{"formula": "Ge(SeO₃)₂", "sg": "Pa3̄, no. 205", "xc": "DFT-r2SCAN", "mean Ge on-site force constant [N/m]": 419, "mean Se on-site force constant [N/m]": 522, "mean O on-site force constant [N/m]": 265}
{"formula": "CuScOS", "sg": "R3̄m, no. 166", "xc": "DFT-r2SCAN", "mean Cu on-site force constant [N/m]": 69, "mean Sc on-site force constant [N/m]": 177, "mean O on-site force constant [N/m]": 173, "mean S on-site force constant [N/m]": 137}
{"formula": "Pt₇Cu", "sg": "Fm3̄m, no. 225", "xc": "DFT-r2SCAN", "mean Pt on-site force constant [N/m]": 189, "mean Cu on-site force constant [N/m]": 82}
{"formula": "Ag₅Cr₂F₁₂", "sg": "C2/m, no. 12", "xc": "r²SCAN+U", "mean Ag on-site force constant [N/m]": 83, "mean Cr on-site force constant [N/m]": 440, "mean F on-site force constant [N/m]": 108}
{"formula": "Y₂CF₂", "sg": "P3̄m1, no. 164", "xc": "DFT-r2SCAN", "mean Y on-site force constant [N/m]": 183, "mean C on-site force constant [N/m]": 152, "mean F on-site force constant [N/m]": 93}
{"formula": "SrSiTeO₆", "sg": "P312, no. 149", "xc": "DFT-r2SCAN", "mean Sr on-site force constant [N/m]": 108, "mean Si on-site force constant [N/m]": 456, "mean Te on-site force constant [N/m]": 823, "mean O on-site force constant [N/m]": 279}
{"formula": "BiIrO4", "sg": "C2/c", "xc": "DFT-r2SCAN", "mean Bi on-site force constant [N/m]": 177, "mean Ir on-site force constant [N/m]": 604, "mean O on-site force constant [N/m]": 202}
{"formula": "YBO₃", "sg": "P1̄, no. 2", "xc": "DFT-r2SCAN", "mean Y on-site force constant [N/m]": 229, "mean B on-site force constant [N/m]": 629, "mean O on-site force constant [N/m]": 322}